DFT results

formula & symmetry & method & energy above hull [meV/atom] & cohesive energy [eV/atom] & states at Fermi level [per eV per atom] & unenhanced Sommerfeld coefficient [mJ/(mol K²)] & density [g/cm³] \\
\hline
orthorhombic Y$_{6}$Cu$_{8}$P$_{8}$O$_{3}$ & C222 & r2SCAN meta-GGA & 69 & 5.03 & 0.17 & 10.2 & 5.75 \\